Computed values

## SrAu$_{5}$Al$_{3}$ (Cmcm)
r2SCAN meta-GGA results
resistivity × MFP, worst axis: 22.5 ×10⁻¹⁶ Ω m²

## ZrPd$_{2}$Zn (Pmmn)
r2SCAN meta-GGA results
resistivity × MFP, worst axis: 16.7 ×10⁻¹⁶ Ω m²

## MnRh$_{3}$In$_{2}$ (P$\bar{3}$m1)
r2SCAN meta-GGA results
resistivity × MFP, worst axis: 23.1 ×10⁻¹⁶ Ω m²
current spin polarization: 24 %

## Pd$_{15}$CuZn$_{4}$ (P4/mmm)
r2SCAN meta-GGA results
resistivity × MFP, worst axis: 8.36 ×10⁻¹⁶ Ω m²

## SrLaAu (Cmcm)
r2SCAN meta-GGA results
resistivity × MFP, worst axis: 27.5 ×10⁻¹⁶ Ω m²

## MnAu$_{6}$Zn$_{12}$ (R$\bar{3}$)
r2SCAN meta-GGA results
resistivity × MFP, worst axis: 17.1 ×10⁻¹⁶ Ω m²
current spin polarization: 22 %

## RhPt$_{7}$Cu$_{4}$ (P$\bar{3}$m1)
r2SCAN meta-GGA results
resistivity × MFP, worst axis: 14.9 ×10⁻¹⁶ Ω m²
current spin polarization: 6 %

## Sc$_{2}$NiAl$_{3}$ (P6$_{3}$/mmc)
r2SCAN meta-GGA results
resistivity × MFP, worst axis: 24.4 ×10⁻¹⁶ Ω m²
current spin polarization: 50 %

## Ca$_{2}$CoSi (Fmm2)
r²SCAN+rVV10 results
resistivity × MFP, worst axis: 78.8 ×10⁻¹⁶ Ω m²

## MgRh6Ge4 (P-6m2)
r2SCAN meta-GGA results
resistivity × MFP, worst axis: 24.2 ×10⁻¹⁶ Ω m²

## MgSb$_{3}$ (Cmcm)
r²SCAN+rVV10 results
resistivity × MFP, worst axis: 33.4 ×10⁻¹⁶ Ω m²

## Ca2InSn (P4/mmm)
r2SCAN meta-GGA results
resistivity × MFP, worst axis: 24.4 ×10⁻¹⁶ Ω m²

## MnRhIr$_{2}$ (P4/mmm)
r2SCAN meta-GGA results
resistivity × MFP, worst axis: 8.20 ×10⁻¹⁶ Ω m²

## ZrNb$_{3}$Fe$_{8}$ (R3m)
r2SCAN meta-GGA results
resistivity × MFP, worst axis: 17.8 ×10⁻¹⁶ Ω m²
current spin polarization: -9 %

## Y$_{12}$Ru$_{3}$In$_{2}$ (I4/mmm)
r2SCAN meta-GGA results
resistivity × MFP, worst axis: 36.4 ×10⁻¹⁶ Ω m²
current spin polarization: -28 %

## Ga6AlSn (P4/mmm)
r2SCAN meta-GGA results
resistivity × MFP, worst axis: 9.10 ×10⁻¹⁶ Ω m²